Computed values

[r2SCAN+U] Li2WSi2O7 [P-1]: total spin moment = 0.00 μB per formula unit
[PBEsol] Cu3Pt2Co [Pmmm] (remark: another spin order may be lower): total spin moment = 2.42 μB per formula unit
[r²SCAN] Rh20Ca7B14 [Fmmm]: total spin moment = 0.00 μB per formula unit
[r2SCAN+U] V3O4 [Fmmm]: total spin moment = 0.00 μB per formula unit
[r2SCAN+rVV10] NF3 [Fd-3]: total spin moment = 0.00 μB per formula unit
[r²SCAN] Be4Sr3BaF16 [P-4]: total spin moment = 0.00 μB per formula unit
[SOGGA11] PtCoMg4Ba2 [Pm] (remark: another spin order may be lower): total spin moment = 0.62 μB per formula unit
[r²SCAN] Ti3InB [Pm-3m]: total spin moment = 0.00 μB per formula unit
[r²SCAN] NbInSn [Fddd]: total spin moment = 0.00 μB per formula unit
[LDA] Pb2TiVO6 [P4/mmm] (remark: another spin order may be lower): total spin moment = 0.69 μB per formula unit
[PBEsol] NdPt2Si2 [I4/mmm] (remark: another spin order may be lower): total spin moment = 3.42 μB per formula unit
[r2SCAN+rVV10] U2LaRb3Se6 [C2/m]: total spin moment = 6.0 μB per formula unit
[r2SCAN+rVV10] Ge2SiS6 [I212121]: total spin moment = 0.00 μB per formula unit
[r²SCAN] Mn2TlSrF7 [Imma]: total spin moment = 0.00 μB per formula unit
[r²SCAN] BeCu2Os3Sc3 [Imma]: total spin moment = 0.00 μB per formula unit
[HSE06+D3] AgCuZnSiTe4 [I-4]: total spin moment = 0.00 μB per formula unit
[PBEsol] FeNbB [P-62m] (remark: doubtful): total spin moment = 0.00 μB per formula unit
[r²SCAN] OsNpCsO6 [Imma]: total spin moment = 0.00 μB per formula unit
[PBE] TiPbBa2O6 [Fm-3m]: total spin moment = 0.00 μB per formula unit
[r²SCAN] ReSrO4 [P21/c]: total spin moment = 0.00 μB per formula unit
[r2SCAN+rVV10] N2S3O [Cc]: total spin moment = 0.00 μB per formula unit
[optB86b-vdW] ZrTe4 [P21/m]: total spin moment = 0.00 μB per formula unit
[LDA (VWN)] Ge2VSbSe5 [P3m1] (remark: another spin order may be lower): total spin moment = 2.00 μB per formula unit
[r²SCAN] CoCu [P-6m2]: total spin moment = 1.82 μB per formula unit